Co6C9H14Se6 (Cm) was studied in r²SCAN, where its atomic volume equals 13.2 A^3/atom.
tetragonal Pd₄Au₃Bi (I4/mmm, #139) was studied in r²SCAN, where its atomic volume equals 17.2 A^3/atom.
orthorhombic CaAu₂GeS₄ (I222, #23) was studied in PET-OMat-S (machine-learned potential), where its atomic volume equals 25.9 A^3/atom.
Within r²SCAN, hexagonal Cr₂GaB (P6₃/mmc, #194) is found to have an atomic volume of 11.5 A^3/atom.